DFT results

LiPt3B [P-62m] / r2SCAN meta-GGA / ρλ along the worst axis: 30.5 ×10⁻¹⁶ Ω m²
Sc<sub>4</sub>FeIn [#15] / r2SCAN meta-GGA / minimum Sc–Fe interatomic distance: 2.63 Å / minimum Sc–In interatomic distance: 3.01 Å
Sc<sub>2</sub>S<sub>3</sub>(001)/Ba<sub>2</sub>TiO<sub>4</sub>(10-1) / r2SCAN+rVV10 with HSE06 band edges / valence band lineup (Sc<sub>2</sub>S<sub>3</sub> measured from Ba<sub>2</sub>TiO<sub>4</sub>): 1.52 eV / conduction band lineup (Sc<sub>2</sub>S<sub>3</sub> measured from Ba<sub>2</sub>TiO<sub>4</sub>): -2.31 eV
Hf<sub>11</sub>Ga<sub>10</sub> [#139] / r2SCAN meta-GGA / reflectivity at 450 nm: 47 % / reflectivity at 550 nm: 54 % / reflectivity at 633 nm: 55 % / reflectivity at 650 nm: 55 %
Cu4WO5 [P42/mnm] / r2SCAN meta-GGA / mass density: 6.50 g/cc / formation energy with respect to competing phases: 145 meV per atom / cohesive energy: 4.86 eV atom⁻¹
SrAl<sub>4</sub>O<sub>7</sub> [#15] / r2SCAN meta-GGA / one-dimensional root-mean-square displacement of oxygen at 0 K: 5.6 pm / one-dimensional root-mean-square displacement of oxygen at room temperature: 8.6 pm / one-dimensional root-mean-square displacement of aluminum at 0 K: 4.3 pm / one-dimensional root-mean-square displacement of aluminum at room temperature: 6.9 pm / one-dimensional root-mean-square displacement of strontium at 0 K: 4.1 pm / one-dimensional root-mean-square displacement of strontium at room temperature: 8.4 pm
Hf<sub>2</sub>VGe<sub>2</sub> [#127] / r2SCAN meta-GGA / hafnium electric field gradient (V<sub>zz</sub>): 5.22 ×10²¹ V/m² / electric field gradient asymmetry η at the hafnium nucleus: 0.08 / Hf NQCC (absolute value): 425 MHz / max. NQR freq. (Hf): 91.1 MHz / vanadium electric field gradient (V<sub>zz</sub>): -0.71 ×10²¹ V/m² / electric field gradient asymmetry η at the vanadium nucleus: 0.74
RuSi4P4 [P1], N on P's site, site 1a at 0.77 0.64 0.56 / r2SCAN with HSE06 band edges (remark: further charges may be stable) / E(0/2−) - E<sub>VBM</sub>: 2.03 eV / E<sub>CBM</sub> - E(0/2−): 0.21 eV
CaPd<sub>3</sub>Ti<sub>4</sub>O<sub>12</sub> [#204], hole carriers / HSE06 with spin–orbit coupling (remark: The holes are so heavy that they may hop rather than move in bands, which the calculation assumes) / maximum S²σ/τ at room temperature: 13 ×10¹⁰ W/(m K² s) / maximum S²σ/τ at 600 K: 22 ×10¹⁰ W/(m K² s) / maximum S²σ/τ at 900 K: 22 ×10¹⁰ W/(m K² s)
YInO<sub>3</sub> [#62] / r2SCAN meta-GGA / maximum polar-mode LO frequency ω<sub>LO</sub>: 663 1/cm
Hf5C4N [C2/m], (100) surface, 4.7 Å film / r2SCAN+D3(BJ) (remark: doubtful: it includes the strain energy of another functional's geometry) / surface energy γ: 4.65 J/m²
Ta<sub>3</sub>NbAs<sub>2</sub>P<sub>2</sub> [#8] / r2SCAN meta-GGA / DOS within ~0.4 eV of E<sub>F</sub>: 0.184 states/eV per atom / Nb<sub>2</sub>AsP–Ta<sub>2</sub>AsP mixing energy (Cm endmembers as reference): 0.040 meV per atom
CdO [P63mc], at 300 K / r2SCAN meta-GGA / lattice thermal conductivity κ<sub>L</sub> of an individual 100 nm crystallite along the a axis: 7.6 W/m·K / lattice thermal conductivity along the b axis within a single 100 nm grain: 7.6 W/m·K / phonon thermal conductivity in the c direction inside one 100 nm grain: 6.7 W/m·K
HfZr5C5 [C2/m] / r2SCAN meta-GGA / minimum Zr–C interatomic distance: 2.25 Å / minimum Hf–C interatomic distance: 2.35 Å
ordered Hf<sub>0.5</sub>Ti<sub>1.5</sub>Pd [#99] / PET-OMat-S (machine-learned potential) / C<sub>44</sub>: 71.43 GPa / Poisson's ratio from the Hill-averaged bulk and shear moduli: 0.332 / longitudinal sound speed in the polycrystalline material: 4.782 km/s / v<sub>t</sub> (polycrystal): 2.399 km/s / elastic-constant Debye temperature T<sub>D</sub>: 311.5 K
Ca<sub>2</sub>PdZn [#11] / r2SCAN meta-GGA / interband imaginary permittivity ε″ at 3 eV: 4.6 / interband imaginary permittivity ε″ at 5 eV: 3.2
LuInW2O8 [P-3m1] / DFT (PBEsol) / directionally averaged hole effective mass (harmonic mean): 1.718 m_e / Hill shear modulus: 13.87 GPa / Young's modulus (Voigt–Reuss–Hill average): 36.88 GPa / C<sub>11</sub>: 77.13 GPa / C<sub>12</sub>: 40.37 GPa
Cu<sub>3</sub>Ag<sub>2</sub>Au<sub>2</sub> [#12] / r2SCAN meta-GGA / mean Cu Bader volume: 11.8 Å³ / mean Ag Bader volume: 15.7 Å³ / mean Au Bader volume: 18.9 Å³
ZnSnP14 [Pnma] / HSE06 hybrid DFT / thermoelectric power of the undoped crystal at 900 K with density-of-states scattering: -510 μV K⁻¹
VW<sub>4</sub>B<sub>3</sub> [#127] / r2SCAN meta-GGA / average volume per atom: 11.4 Å^3/atom
ordered CdTe<sub>0.25</sub>Se<sub>0.75</sub> [#160], hole carriers / HSE06 with spin–orbit coupling / Seebeck coefficient at 900 K and a carrier concentration of 1e+18 cm⁻³: 264 μV K⁻¹ / Seebeck coefficient at 900 K and a carrier concentration of 1e+19 cm⁻³: 314 μV K⁻¹ / Seebeck coefficient at 900 K and a carrier concentration of 1e+20 cm⁻³: 132 μV K⁻¹
Pt<sub>2</sub>InTe<sub>3</sub> [#164] / r2SCAN+rVV10 / N_5d(E<sub>F</sub>) of Pt in states/(eV·Pt atom): 0.17 / N_5s(E<sub>F</sub>) of In in states/(eV·In atom): 0.093 / N_5p(E<sub>F</sub>) of In in states/(eV·In atom): 0.36 / N_5s(E<sub>F</sub>) of Te in states/(eV·Te atom): 0.029 / N_5p(E<sub>F</sub>) of Te in states/(eV·Te atom): 0.19
Mn2MoO6 [P-1] / r2SCAN+U / average volume per atom: 11.1 Å^3/atom
Ba(PF6)F [P-1], F vacancy, site 2i at 0.28 0.59 0.59, in the growth that favours it most / r2SCAN with HSE06 band edges / ΔE<sub>f</sub>(q = +1) with the Fermi energy at the VBM: -3.80 eV / ΔE<sub>f</sub>(q = 0) with the Fermi energy at the VBM: 1.77 eV / ΔE<sub>f</sub>(q = -1) with the Fermi energy at the VBM: 6.62 eV
monoclinic Sr₂LaRuO₆ [P2₁/c] / r2SCAN with spin–orbit coupling / MAE per unit volume: 0.11 MJ/m³ / magneto-crystalline anisotropy energy E<sub>MCA</sub>: 0.10 meV per magnetic atom
BaPt<sub>2</sub>In [#166] / HSE06 hybrid DFT / ΔH<sub>f</sub>: -0.81 eV atom⁻¹
Hf<sub>2</sub>GaAl<sub>6</sub> [#12] / r2SCAN meta-GGA / Hf 5d PDOS per atom integrated over occupied states: 3.4 / barycentre of the filled part of the Hf 5d band referenced to the Fermi energy: -2.27 eV / Ga 4s PDOS per atom integrated over occupied states: 1.1 / barycentre of the filled part of the Ga 4s band referenced to the Fermi energy: -6.47 eV / Ga 4p PDOS per atom integrated over occupied states: 2.1 / barycentre of the filled part of the Ga 4p band referenced to the Fermi energy: -3.67 eV
MnTaWO6 [P42nm] / r2SCAN+U and HSE06 / stiffness coefficient c<sub>11</sub>: 259 GPa / stiffness coefficient c<sub>12</sub>: 163 GPa / stiffness coefficient c<sub>13</sub>: 150 GPa / stiffness coefficient c<sub>33</sub>: 333 GPa / stiffness coefficient c<sub>44</sub>: 84.0 GPa / stiffness coefficient c<sub>66</sub>: 179 GPa
CuAlTeS [Cc] / HSE06 hybrid DFT / computed smallest valence-to-conduction band separation at the same k-point: 2.49 eV
LaRuAl [#62], 99Ru nuclear gamma resonance (NGR) spectrum / r2SCAN meta-GGA / mean isomer shift δ with respect to metallic ruthenium: -0.02 mm/s
MgCo<sub>5</sub>MnO<sub>12</sub> [#1] / r2SCAN+U+rVV10 / electron effective mass at 20° from the normal to the bc plane: 3.7 m_e / electron effective mass at 20° from the b axis: 3.9 m_e
ScHf2Sn [Cmcm] / r2SCAN meta-GGA / average volume per atom: 21.8 Å^3/atom